Calculated properties

[r2SCAN + SOC] K2SiP2 in Ibam, No. 72: intrinsic Seebeck coefficient at 900 K with DOS scattering = -350 μV K⁻¹
[r2SCAN and HSE06] Ca6NiN5 in P6_3/mcm, No. 193: εs = 13.9
[r2SCAN+rVV10] Ca3Bi2F in Pnma: calculated band gap including spin-orbit coupling = 0.00 eV
[r²SCAN] Ba3IrN3(0001) surface in P6_3/m, No. 176: vacuum work function = 2.50 eV
[r2SCAN+rVV10] P-3m1 SrMg2Sb2(0001) on P3121 GeO2(10-10), fit 2: shortest distance across the interface = 1.95 Å
[r2SCAN+rVV10] C12H16B2CaO6 in P-1: stiffness coefficient c11 = 21.7 GPa, stiffness coefficient c12 = 17.1 GPa, stiffness coefficient c13 = 9.1 GPa, stiffness coefficient c22 = 34.5 GPa, stiffness coefficient c23 = 10.7 GPa, stiffness coefficient c33 = 37.8 GPa
[LDA] hafnium tungstate in P-3m1, No. 164: calculated bandgap = 3.59 eV
[RPBE] In6Sn7(11-20) surface in R-3m, No. 166: vacuum work function = 3.94 eV